Calculated properties

At the r2SCAN+rVV10 level, Pt2CdSb (space group No. 57) shows a volume of the unit cell (16 atoms) of 322.2 Å³. According to MS2, As2O3 (space group P-421c) has a unit cell volume of 334.0 Å³ and a number of formula units Z of 4. At the DFT-PBEsol level, GaAlN2 (space group No. 26) shows a volume of the unit cell (8 atoms) of 87.29 Å³ and a volume per atom of 10.91 Å³. At the DFT-r2SCAN level, Pt16BiSb (space group No. 12) shows a unit cell volume of 578.4 Å³ and a number of atoms in the cell of 36. At the rev-vdW-DF2 level, YNbSe2Te2 (space group No. 187) shows a unit cell volume of 162.5 Å³ and a number of atoms in the cell of 6. According to PET-MAD-S 1.6 (machine-learned potential), BaMgF4 (space group No. 63) has a cell volume V of 339.7 Å³, a number of formula units Z of 4 and a volume per atom of 14.15 Å³. According to DFT-r2SCAN, Rb2BeO2 (space group No. 12) has a cell volume V (20 atoms) of 398.0 Å³. According to DFT-PBE, MnP-type FeAs (space group Pnma) has a unit cell volume (Z = 4) of 109.2 Å³. At the vdW-DF3-opt2 level, Cu3Au-type PtCu3 shows a unit-cell volume (Z = 1) of 50.72 Å³. According to DFT-r2SCAN, Ba2Hf7O16 (space group No. 148) has a unit cell volume (hexagonal axes, 75 atoms) of 969.8 Å³ and a volume per atom of 12.93 Å³. According to DFT-PBEsol, Tl4AsBi3 (space group P-43m) has a cell volume V of 300.8 Å³ and a number of atoms in the cell of 8. At the DFT-PBEsol level, tetragonal Zr2Cu shows a cell volume of 112.0 Å³ and a number of formula units Z of 2. According to HISS, AgFe2IO6 (space group No. 146) has a cell volume V (hexagonal axes, 30 atoms) of 369.5 Å³ and a volume per atom of 12.32 Å³. At the DFT-r2SCAN level, Mg3Be4P4H2 (space group No. 166) shows a unit cell volume (hexagonal axes) of 512.5 Å³, a number of formula units Z of 3 and a volume per atom of 13.14 Å³. At the DFT-PBEsol level, InAlNSb (space group No. 160) shows a unit cell volume (hexagonal axes) of 255.7 Å³, a number of formula units Z of 3 and a volume per atom of 21.31 Å³. According to PET-OMat-S (machine-learned potential), TiCuSi2 (space group No. 129) has a conventional cell volume (Z = 2) of 110.1 Å³.